Computed values

intermetallic CaHfIrAl [F-43m] was studied in r²SCAN, where its median of the optical transition energies equals 2.869 eV. N [Immm] (at 4.5 GPa) was studied in r²SCAN+D3(BJ), where its median of the optical transition energies equals 10.99 eV. KInC2O6 [R-3] was studied in mBJ, where its median of the optical transition energies equals 15.29 eV. Within TPSS, the magnesium tin oxide Mg2SnO4 [C2/m] is found to have a median of the optical transition energies of 8.996 eV.